{"compound": "Sn2GeTeSe2", "space_group": "Pnma, #62", "system": "temperature: 300", "method": "Boltzmann equation in PET-MAD, on a structure that the potential relaxed and DFT didn't", "relative coherence contribution to the lattice thermal conductivity at 300 K (BTE, machine-learned potential) [%]": 7.72, "Γ_4ph/Γ_total of heat-carrying modes (300 K, BTE, ML potential) [%]": 12.8, "thermal-conductivity-weighted median phonon mean free path at 300 K from the BTE with a machine-learning interatomic potential [nm]": 18.1, "BTE-calculated a-axis lattice thermal conductivity κL at T = 300 K using a machine learning potential (MLP) [W/m-K]": 0.44, "κ_lat along the b axis at 300 K from the phonon Boltzmann equation with a machine-learned potential [W/m-K]": 3.67, "lattice thermal conductivity along [001] at 300 K obtained by solving the BTE with MLIP force constants [W/m-K]": 1.07}